Computed values

AgMnVCl$_6$ (P$\bar{3}$1c) by r²SCAN+U => avg. Bader charge (Ag) 0.68 e, avg. Bader charge (Mn) 1.46 e, avg. Bader charge (V) 1.79 e, avg. Bader charge (Cl) -0.65 e
Rb2Cu2Si8O19 (P21/m) by r²SCAN+U => avg. Bader charge (Rb) 0.91 e, avg. Bader charge (Cu) 1.25 e, avg. Bader charge (Si) 3.34 e, avg. Bader charge (O) -1.63 e